Compound	Symmetry	Functional	Result
Ni<sub>13</sub>Ga<sub>9</sub>	C2/m	r2SCAN meta-GGA	average Ni Bader charge -0.26 e; average Ga Bader charge 0.37 e
FeSi-type PtGa	-	r2SCAN meta-GGA	average Pt Bader charge -0.82 e; average Ga Bader charge 0.82 e